Calculated properties

Ag(111) on W2C(111)
functional: r2SCAN+rVV10
interfacial cleavage energy: 2.44 J/m^2
adhesion energy Wad (capped at twice the metal's surface energy): 2.44 J/m^2
contact angle (CA): 15 deg
equilibrium interface separation deq: 1.74 angstrom

F-43m CdS(110) on R-3 Ba2BiSbO6(11-20)
functional: r2SCAN+rVV10
work of separation (WoS): 0.640 J/m^2
minimum atom–atom distance between film and substrate: 2.27 angstrom
interface dipole: 1.09 eV

Cu3Ge(001)/LaZn5(10-10)
functional: r2SCAN+rVV10
work of separation (WoS): 2.90 J/m^2
minimum atom–atom distance between film and substrate: 2.41 angstrom
CPD: 0.63 eV

TiN(100)/K2PdCl6(100)
functional: r2SCAN+rVV10
remark: this method failed a lab check: work of separation
work of separation (WoS): 0.54 J/m^2

CuAu(101) on NiSi2(111) (fluorite structure)
functional: r2SCAN+rVV10
interfacial cleavage energy: 2.50 J/m^2
adhesion energy Wad (capped at twice the metal's surface energy): 2.50 J/m^2
equilibrium interface separation deq: 1.84 angstrom

Sb(0001) on Li2O(111)
functional: r2SCAN+rVV10
remark: this method failed a lab check: a work of adhesion's change between two substrates
interfacial cleavage energy: 0.28 J/m^2
adhesion energy Wad (capped at twice the metal's surface energy): 0.28 J/m^2
contact angle (CA): 94 deg

PrB6(111)/InN(10-10)
functional: r2SCAN+rVV10
remark: this method failed a lab check: work of separation
work of separation (WoS): 1.61 J/m^2

Fm-3m Pt(100) on Fm-3m NaI(100)
functional: r2SCAN+rVV10
remark: this method failed a lab check: work of separation
work of separation (WoS): 0.898 J/m^2

PdGa(110)/AgInSe2(110)
functional: r2SCAN+rVV10
remark: this method failed a lab check: work of separation
work of separation (WoS): 1.27 J/m^2

Cd(0001) on Ti-ended Ti3AlC2(0001)
functional: r2SCAN+rVV10
interfacial cleavage energy: 3.06 J/m^2
adhesion energy Wad (capped at twice the metal's surface energy): 0.92 J/m^2
contact angle (CA): 0 deg
equilibrium interface separation deq: 2.43 angstrom

IrGe4(10-10)/Nb3Te(111)
functional: r2SCAN+rVV10
work of separation (WoS): 3.52 J/m^2
minimum atom–atom distance between film and substrate: 2.57 angstrom
CPD: 0.929 eV

cubic LaAlO3(110)/OsAs2(010)
functional: r2SCAN+rVV10
work of separation (WoS): 1.41 J/m^2
minimum atom–atom distance between film and substrate: 2.26 angstrom
interface dipole: -0.74 eV

CuAl2(101)/Rh2P(100)
functional: r2SCAN+rVV10
work of separation (WoS): 4.87 J/m^2
minimum atom–atom distance between film and substrate: 2.42 angstrom
CPD: -0.0571 eV

Cu2MgSiS4(110)/TbNiSb(100)
functional: r2SCAN+rVV10
work of separation (WoS): 0.928 J/m^2
minimum atom–atom distance between film and substrate: 2.19 angstrom
interface dipole: 0.233 eV

Sn(100) on KBr(110)
functional: r2SCAN+rVV10
remark: this method failed a lab check: a work of adhesion's change between two substrates
interfacial cleavage energy: 0.28 J/m^2
adhesion energy Wad (capped at twice the metal's surface energy): 0.28 J/m^2
contact angle (CA): 122 deg

Na(100)/NaI(100)
functional: r2SCAN+rVV10
remark: this method failed a lab check: work of separation
work of separation (WoS): 0.142 J/m^2

I-43d Cu15Si4(110) on P6/mmm ZrB2(0001)
functional: r2SCAN+rVV10
work of separation (WoS): 3.84 J/m^2
minimum atom–atom distance between film and substrate: 2.54 angstrom
CPD: -0.251 eV

CaZrO3(010)/tetragonal BaTiO3(100)
functional: r2SCAN+rVV10
work of separation (WoS): 2.94 J/m^2
minimum atom–atom distance between film and substrate: 1.91 angstrom
interface dipole: -2.13 eV

MgCu2(100)/GeSe(001)
functional: r2SCAN+rVV10
remark: this method failed a lab check: work of separation
work of separation (WoS): 1.45 J/m^2

P4/n SrBr2(001) on P4/nmm LaOCl(001)
functional: r2SCAN+rVV10
work of separation (WoS): 0.40 J/m^2
minimum atom–atom distance between film and substrate: 2.77 angstrom
interface dipole: 0.08 eV

Lu(10-11)/Ca3SnO(110)
functional: r2SCAN+rVV10
remark: this method failed a lab check: work of separation
work of separation (WoS): 1.03 J/m^2

ZnO(0001)A/cubic GaN(111)B, lattice match 2
functional: r2SCAN+rVV10
work of separation (WoS): 4.46 J/m^2
minimum atom–atom distance between film and substrate: 1.90 angstrom
interface dipole: -0.837 eV

HfS2(0001)/Ba4As2O(001)
functional: r2SCAN+rVV10
work of separation (WoS): 0.64 J/m^2
minimum atom–atom distance between film and substrate: 3.09 angstrom
interface dipole: 1.89 eV

Cu2CdGeTe4(001)/cubic SrZrO3(100)
functional: r2SCAN+rVV10
work of separation (WoS): 0.87 J/m^2
minimum atom–atom distance between film and substrate: 1.91 angstrom
interface dipole: 0.60 eV